amorphous SiO2/largely crystalline HfO2 stack with an Ge–Pm oxide layer, 50% Ge and 50% Pm by r2SCAN with HSE06's opening (remark: a learned potential made the glass; 4f levels left out) => theoretical band gap of the slab 4.942 eV
amorphous SiO2/largely crystalline HfO2 stack with an Be–Tm oxide layer, 50% Be and 50% Tm by r2SCAN with HSE06's opening (remark: a learned potential made the glass; 4f levels left out) => theoretical band gap of the slab 5.011 eV